DFT results

CsLi2Mg2O4Rb in No. 8 / MACE-MPA-0+D3(BJ) (machine-learned potential) / cell volume V 293.2 Å³ / number of formula units Z 2